Calculated properties

Formula	Space group	Case	Method	Remark	Result
orthorhombic Y<sub>2</sub>CoGe<sub>3</sub>	Pmm2, orthorhombic	-	DFT (r2SCAN)	-	Y 4d electron count per atom (filled states) 2.1; barycentre of the filled part of the Y 4d band referenced to the Fermi energy -2.57 eV; Co 3d electron count per atom (filled states) 7.9; barycentre of the filled part of the Co 3d band referenced to the Fermi energy -1.97 eV; Ge 4s electron count per atom (filled states) 1.3; barycentre of the filled part of the Ge 4s band referenced to the Fermi energy -9.21 eV
tetragonal ZrInZn<sub>2</sub>	P4/mmm, tetragonal	-	DFT (PBEsol)	-	density of states within about 0.2 eV of the Fermi energy 0.346 states/eV per atom; G<sub>VRH</sub> 64.93 GPa; VRH Young's modulus 161.4 GPa; elastic constant C<sub>11</sub> 182.1 GPa; elastic constant C<sub>12</sub> 71.24 GPa; elastic constant C<sub>13</sub> 68.77 GPa
monoclinic La<sub>12</sub>Cu<sub>6</sub>O<sub>25</sub>	C2, monoclinic	-	DFT (r2SCAN)	-	VB1–VB2 splitting in the spin channel of the VBM 0.00 eV
orthorhombic SrYAgTe<sub>2</sub>S	Cmcm, orthorhombic	-	r2SCAN+rVV10	-	elastic stiffness constant C<sub>11</sub> 89.9 GPa; elastic stiffness constant C<sub>12</sub> 30.8 GPa; elastic stiffness constant C<sub>13</sub> 29.2 GPa; elastic stiffness constant C<sub>22</sub> 79.3 GPa; elastic stiffness constant C<sub>23</sub> 30.2 GPa; elastic stiffness constant C<sub>33</sub> 96.6 GPa
tetragonal MoSi	P4/nmm, tetragonal	-	DFT (r2SCAN)	-	ε<sub>2</sub>^inter(3 eV) 15; ε<sub>2</sub>^inter(5 eV) 16
monoclinic Y<sub>4</sub>SbAs<sub>2</sub>P	P2/m, monoclinic	-	r2SCAN+rVV10	-	plasma frequency 1.60 eV; r.m.s. Fermi speed 5.47 ×10⁵ m/s; resistivity–mean free path product (ρλ) 109 ×10⁻¹⁶ Ω m²; minimum plasma frequency 1.40 eV; maximum plasma frequency 1.85 eV; ρ × λ (best axis) 85.8 ×10⁻¹⁶ Ω m²
Ni2RuZnC	P4/mmm	-	DFT (r2SCAN)	-	unscreened Drude plasma energy 1.89 eV; minimum principal-axis bare plasma energy ħω_p,min 1.77 eV; lowest plasmon excitation energy 16.46 eV; LSPR quality factor −ε′/ε″ (λ = 633 nm) 0.12; opaque-surface solar absorptance α<sub>sol</sub> 44 %; daylight transmission at 10 nm thickness 25 %
cubic TaW<sub>2</sub>Nb	F-43m, cubic	-	LAK	-	volume per atom 17 Å3/atom
tetragonal Ta<sub>4</sub>AlW<sub>5</sub>	P4/mmm, tetragonal	under biaxial strain of -1.2% in the (100) plane	hybrid DFT (HSE06)	-	density of states within about 0.2 eV of the Fermi energy 0.567 states/eV per atom; strain energy E<sub>s</sub> 5.793 meV atom⁻¹; half-trace of the in-plane stress tensor (compression negative) -4.833 GPa
TlTaS4	C2/c	-	r2SCAN+rVV10	-	m<sub>e</sub>* along c 0.74 m₀; conduction-band effective mass along b 1.8 m₀; m<sub>e</sub>* along a 3.7 m₀
monoclinic C<sub>4</sub>H<sub>10</sub>Cl<sub>2</sub>N<sub>2</sub>NiO<sub>2</sub>	P2<sub>1</sub>/c, monoclinic	-	r2SCAN+rVV10	-	EFG V<sub>zz</sub> (Cl) 6.70 ×10²¹ V/m²; η of the EFG at Cl 0.19; magnitude of C<sub>Q</sub>(Cl) 13.2 MHz; highest nuclear quadrupole resonance frequency of chlorine 6.66 MHz
rhombohedral Zr<sub>2</sub>WCo<sub>3</sub>	R-3m, rhombohedral	-	DFT (r2SCAN)	-	mean Co spin magnetic moment including the spin polarization it induces 1.05 μB
B4TeO8	C2/c	-	DFT (r2SCAN)	-	hole Fröhlich coupling constant 5.99; effective LO phonon energy ħω_LO 67 meV
monoclinic YPdGe<sub>3</sub>	P2/m, monoclinic	-	DFT (r2SCAN)	-	mean Bader atomic volume of yttrium 16.2 Å³; mean Bader atomic volume of palladium 20.6 Å³; mean Bader atomic volume of germanium 20.3 Å³
trigonal Zr<sub>3</sub>CN<sub>2</sub>	P-3m1, trigonal	-	DFT (r2SCAN)	-	intrinsic resistivity at 300 K 16 μΩ-cm
monoclinic GeVI<sub>4</sub>	C2/m, monoclinic	-	r2SCAN+U+rVV10	-	convex hull distance ΔE<sub>hull</sub> 7 meV atom⁻¹; volumetric mass density 5.11 g/cc; formation energy per atom including spin-orbit coupling -0.517 eV per atom
Cr2ZrS4	C2/m	at 600 K	DFT (r2SCAN)	metallic, and in good metals electrons carry most of the heat; the lattice part leaves out scattering by electrons, so may be too high	a-axis phonon thermal conductivity κ<sub>ph</sub> 2.1 W/(m K); b-direction phonon thermal conductivity k<sub>ph</sub> 2.5 W/(m K); κ<sub>L</sub>,c 1.9 W/(m K)
CrB-type scandium monosilicide	Cmcm, orthorhombic	-	DFT (r2SCAN)	-	lowest q = 0 optical phonon frequency ν<sub>opt</sub> (minus sign if imaginary) 191.9 1/cm
Ca2Pt3O8	R-3m	La on Ca's site	r2SCAN with HSE06 band edges	further charges may be stable	ZPL for capture of a valence-band hole (initial charge state 0) 1.94 eV; Franck–Condon shift for hole capture at charge 0 0.91 eV; mean phonon energy ħω for hole capture at q = 0 44 meV; lower limit of the Huang-Rhys parameter for hole capture at q = 0 20.9; classical nonradiative hole-trapping barrier (defect charge 0 before capture) 0.29 eV; PL peak position for radiative hole capture by the 0 charge state 1.03 eV
monoclinic SrCaCo<sub>4</sub>Ga<sub>4</sub>	P2/c, monoclinic	m/n superlattice, m = 2, n = 2	hybrid DFT (HSE06)	doubtful	hole conductivity effective mass (directional harmonic mean) 0.262 m₀
bilayer Bi<sub>2</sub>Se<sub>3</sub>	-	-	r2SCAN+rVV10	-	interfacial normal stiffness 39.1 GPa/nm; shear stiffness K<sub>s</sub> 17.7 GPa/nm; vertical separation Δz from the lower layer's top atom to the upper layer's bottom atom 2.81 angstrom
trigonal Rb<sub>3</sub>TlMn<sub>2</sub>Br<sub>8</sub>	P-3m1, trigonal	-	r2SCAN+U+rVV10	-	convex hull distance ΔE<sub>hull</sub> 96 meV atom⁻¹; volumetric mass density 3.79 g/cc; formation energy per atom including spin-orbit coupling -1.444 eV per atom
Au2In3	P-3m1	(01-11) surface	DFT (r2SCAN)	-	surface energy σ 0.5 J m-2
trigonal Y<sub>3</sub>N<sub>2</sub>S	P-3m1, trigonal	wavelength: 555, thickness: 200	DFT (PBEsol)	-	lowest of the three principal plasma energies 2.10 eV; ω<sub>p</sub>,mid/ω<sub>p</sub>,max (principal values) 1; width of the transparency window above the lowest plasmon 0.00 eV; reflectance at 555 nm 11 %; LSPR quality factor −ε′/ε″ (λ = 555 nm) 0.00; L* value 43